DFT results

HSE run on Ta11TiAl3C9 (space group Cm), far pair (remark: doubtful: it includes the strain energy of another functional's geometry) finished: interaction energy of the pair (negative for attraction) = 0.225 eV
r2SCANh run on Bi6S11I (space group Cm), far pair (remark: doubtful: it includes the strain energy of another functional's geometry) finished: interaction energy of the pair (negative for attraction) = -0.529 eV